Simulation summary

Within AMSET without the carriers' screening of phonons (r²SCAN's bands fitted to HSE06's, with spin-orbit coupling), cubic C3Sc4 (space group I-43d, #220) (temperature: 600, bands: hse06, carriers: electrons, doping: 19) is found to have an electron drift mobility along the second-best axis at T = 600 K from AMSET of 36 cm²/(V s), a relative contribution of polar optical phonons to electron scattering in the pure crystal at 600 K of 92 %, an inverse electron lifetime due to polar phonons in the impurity-free crystal at 600 K of 70.9 per ps, an n-type electrical conductivity from AMSET at a carrier density of 10¹⁹ cm⁻³ and T = 600 K of 51 S/cm and a Seebeck coefficient calculated with AMSET at 600 K and an electron concentration of 10¹⁹ cm⁻³ of -379 uV/K.